Computed values

[r2SCAN] Ac2O3 (Cmcm), temperature: 300: lattice thermal conductivity along c at 300 K by the Boltzmann equation in r2SCAN = 1.92 W/(m K)
[r2SCAN] LuAg(CO3)2 (C2/c): electrons per atom (filled shells, Ag 4d) = 9.9, band centre from the valence band top (filled shells, Ag 4d) = -1.52 eV, electrons per atom (filled shells, Lu 5d) = 1.2, band centre from the valence band top (filled shells, Lu 5d) = -4.90 eV, electrons per atom (filled shells, Lu 4f) = 14, band centre from the valence band top (filled shells, Lu 4f) = -2.75 eV